DFT results

crystal & space group & method & result \\
\hline
Rh$_4$Ti$_3$Si & #51 & r2SCAN meta-GGA & ΔE$_{hull}$ 90 meV/atom; atomization energy per atom 5.89 eV atom⁻¹; DOS at E$_F$ 0.72 per eV per atom; bare Sommerfeld coefficient 13.60 mJ/(mol K²); D$_{calc}$ 8.53 g/cm³ \\
Sn$_5$La$_8$As & #82 & r2SCAN meta-GGA & ΔE$_{hull}$ 25 meV/atom; atomization energy per atom 4.63 eV atom⁻¹; DOS at E$_F$ 0.84 per eV per atom; bare Sommerfeld coefficient 27.7 mJ/(mol K²); D$_{calc}$ 6.38 g/cm³; formation energy with SOC -1.021 eV atom⁻¹ \\
NbTi$_4$N$_2$ & #166 & r2SCAN meta-GGA & ΔE$_{hull}$ 81 meV/atom; atomization energy per atom 6.13 eV atom⁻¹; DOS at E$_F$ 0.55 per eV per atom; bare Sommerfeld coefficient 9.10 mJ/(mol K²); D$_{calc}$ 5.58 g/cm³ \\
MoYC$_2$ & #62 & r2SCAN meta-GGA & ΔE$_{hull}$ 29 meV/atom; atomization energy per atom 6.61 eV atom⁻¹; DOS at E$_F$ 0.33 per eV per atom; bare Sommerfeld coefficient 3.12 mJ/(mol K²); D$_{calc}$ 6.66 g/cm³ \\
Zn$_2$NaRb$_3$F$_9$ & #164 & r2SCAN meta-GGA & ΔE$_{hull}$ 5 meV/atom; atomization energy per atom 3.66 eV atom⁻¹; DOS at E$_F$ 0.22 per eV per atom; bare Sommerfeld coefficient 7.8 mJ/(mol K²); D$_{calc}$ 4.46 g/cm³ \\
Pb$_2$CaAs$_2$ & #166 & r2SCAN+rVV10 & ΔE$_{hull}$ 0.0 meV/atom; atomization energy per atom 3.56 eV atom⁻¹; DOS at E$_F$ 0.018 per eV per atom; bare Sommerfeld coefficient 0.20 mJ/(mol K²); D$_{calc}$ 7.06 g/cm³; formation energy with SOC -0.613 eV atom⁻¹ \\
SrRhCu2 & Pmmn & r2SCAN meta-GGA & ΔE$_{hull}$ 53 meV/atom; atomization energy per atom 3.88 eV atom⁻¹; DOS at E$_F$ 0.43 per eV per atom; bare Sommerfeld coefficient 4.04 mJ/(mol K²); D$_{calc}$ 6.64 g/cm³ \\
PdNi$_2$S$_4$ & #227 & r2SCAN meta-GGA & ΔE$_{hull}$ 49 meV/atom; atomization energy per atom 4.02 eV atom⁻¹; DOS at E$_F$ 0.45 per eV per atom; bare Sommerfeld coefficient 7.42 mJ/(mol K²); D$_{calc}$ 5.23 g/cm³ \\
Cu$_3$Pt$_5$ & #65 & r2SCAN meta-GGA & ΔE$_{hull}$ 27 meV/atom; atomization energy per atom 5.15 eV atom⁻¹; DOS at E$_F$ 0.76 per eV per atom; bare Sommerfeld coefficient 14.40 mJ/(mol K²); D$_{calc}$ 17.3 g/cm³; formation energy with SOC -0.124 eV atom⁻¹ \\
C36 Fe$_2$Sc & - & r2SCAN meta-GGA & ΔE$_{hull}$ 8 meV/atom; atomization energy per atom 4.61 eV atom⁻¹; DOS at E$_F$ 0.60 per eV per atom; bare Sommerfeld coefficient 4.26 mJ/(mol K²); D$_{calc}$ 5.96 g/cm³ \\
Ag$_2$Mg$_3$Y$_2$ & #12 & r2SCAN meta-GGA & ΔE$_{hull}$ 11 meV/atom; atomization energy per atom 2.97 eV atom⁻¹; DOS at E$_F$ 0.63 per eV per atom; bare Sommerfeld coefficient 10.43 mJ/(mol K²); D$_{calc}$ 4.75 g/cm³ \\
AuPd$_6$As & #12 & r2SCAN meta-GGA & ΔE$_{hull}$ 50 meV/atom; atomization energy per atom 4.04 eV atom⁻¹; DOS at E$_F$ 0.53 per eV per atom; bare Sommerfeld coefficient 10.00 mJ/(mol K²); D$_{calc}$ 12.26 g/cm³; formation energy with SOC -0.183 eV atom⁻¹ \\